According to DFT (r2SCAN), tetragonal CuAuGa (#107) has a permittivity at 633 nm (ε1) of -18 and a permittivity at 633 nm (ε2) of 10. According to DFT (r2SCAN), Ac3VN5 (I4/mcm) has a magnetisation of 0.078 T and a spin polarisation at Fermi level of -90 %. According to PET-OMat-S (machine-learned potential), Sr_K (q = 0) (site 1 of 2) in rhombohedral K₂SrSnCl₆ (#146) (30-atom supercell, referenced to the pure elements) has a formation energy of -0.40 eV. According to DFT (r2SCAN), cubic ScMgAl₄ (#216) has an absorption of a small sphere in water (400 to 700 nm) of 11 μm²/μm³ and an absorption of a small sphere in water (700 to 1350 nm) of 4.1 μm²/μm³.